Computed values

* Ni2Pt3Sr (space group P6/mmm, no. 191): r²SCAN Fermi-level DOS including spin-orbit effects 0.61 per eV per atom
* Pd4Pt5Ru (space group P4/mmm, no. 123): r²SCAN Fermi-level DOS including spin-orbit effects 1.49 per eV per atom
* Bi4Ti (space group Ibam, no. 72): r²SCAN+rVV10 Fermi-level DOS including spin-orbit effects 0.49 per eV per atom
* Rh12SnTi3 (space group P4/mmm, no. 123): r²SCAN Fermi-level DOS including spin-orbit effects 0.85 per eV per atom
* Fe3RhPt2 (space group P4/mmm): r²SCAN Fermi-level DOS including spin-orbit effects 0.56 per eV per atom, cohesive energy with SOC 5.16 eV atom⁻¹
* MnPt12Zn3 (space group P4/mmm, no. 123): r²SCAN Fermi-level DOS including spin-orbit effects 0.84 per eV per atom, cohesive energy with SOC 4.72 eV atom⁻¹
* Ti11Sb5 (space group I422): r²SCAN Fermi-level DOS including spin-orbit effects 0.90 per eV per atom
* IrSr (space group R-3m, no. 166): r²SCAN+rVV10 Fermi-level DOS including spin-orbit effects 0.77 per eV per atom
* Au2Zn3Zr (space group P6/mmm, no. 191): r²SCAN Fermi-level DOS including spin-orbit effects 0.33 per eV per atom
* AcAuGe (space group P63/mmc, no. 194): r²SCAN Fermi-level DOS including spin-orbit effects 0.21 per eV per atom
* Ir2Mg2RhSnY3 (space group Amm2, no. 38): r²SCAN Fermi-level DOS including spin-orbit effects 0.58 per eV per atom
* Ga2PtRh3 (space group P2/m, no. 10): r²SCAN Fermi-level DOS including spin-orbit effects 0.67 per eV per atom
* Na2PaHfSe4 (space group P2/m): r²SCAN Fermi-level DOS including spin-orbit effects 0.43 per eV per atom
* BIr2Zn2 (space group Cmcm, no. 63): r²SCAN Fermi-level DOS including spin-orbit effects 0.25 per eV per atom, cohesive energy with SOC 4.70 eV atom⁻¹
* Y2PtSi3 (space group Fmmm): r²SCAN Fermi-level DOS including spin-orbit effects 0.43 per eV per atom, cohesive energy with SOC 5.63 eV atom⁻¹
* Ni4Pt3Ru (space group C2/m, no. 12): r²SCAN Fermi-level DOS including spin-orbit effects 1.19 per eV per atom, cohesive energy with SOC 5.01 eV atom⁻¹
* BaIrLa (space group R-3m, no. 166): r²SCAN+rVV10 Fermi-level DOS including spin-orbit effects 0.51 per eV per atom
* MnPd4Sb (space group C2/m, no. 12): r²SCAN Fermi-level DOS including spin-orbit effects 0.44 per eV per atom
* Rb2TlSb2 (space group C2/m): r²SCAN+rVV10 Fermi-level DOS including spin-orbit effects 0.47 per eV per atom
* MnAu5Bi (space group P4/mmm): r²SCAN Fermi-level DOS including spin-orbit effects 0.32 per eV per atom
* BiMg3Rh (space group Pm, no. 6): r²SCAN Fermi-level DOS including spin-orbit effects 0.32 per eV per atom
* Ba2In7Sn (space group P-4m2, no. 115): r²SCAN Fermi-level DOS including spin-orbit effects 0.27 per eV per atom
* LiPbPd2 (space group Fm-3m, no. 225): r²SCAN Fermi-level DOS including spin-orbit effects 0.41 per eV per atom
* Y2AuAl (space group Amm2): r²SCAN Fermi-level DOS including spin-orbit effects 0.70 per eV per atom
* Al6La2PtSi4 (space group R-3m, no. 166): r²SCAN Fermi-level DOS including spin-orbit effects 0.25 per eV per atom, cohesive energy with SOC 4.68 eV atom⁻¹
* Mn6PtRh (space group P4/mmm, no. 123): r²SCAN Fermi-level DOS including spin-orbit effects 0.39 per eV per atom, cohesive energy with SOC 4.11 eV atom⁻¹
* BaBi3 (space group Pm-3m): r²SCAN+rVV10 Fermi-level DOS including spin-orbit effects 0.55 per eV per atom
* F6Fr2RbZn (space group Fm-3m, no. 225): r²SCAN Fermi-level DOS including spin-orbit effects 0.72 per eV per atom
* As3GeIr4La2 (space group P-4m2, no. 115): r²SCAN Fermi-level DOS including spin-orbit effects 0.52 per eV per atom
* D1a Ni4W: r²SCAN Fermi-level DOS including spin-orbit effects 0.88 per eV per atom, cohesive energy with SOC 5.23 eV atom⁻¹
* BiPd5 (space group Cmme, no. 67): r²SCAN Fermi-level DOS including spin-orbit effects 0.58 per eV per atom
* Al4IrRh3 (space group Pmmm, no. 47): r²SCAN Fermi-level DOS including spin-orbit effects 0.24 per eV per atom, cohesive energy with SOC 5.69 eV atom⁻¹